First-principles data

r2SCAN gives SiO2 (C2221) a cell volume of 357.1 Å³ and a number of formula units Z of 8.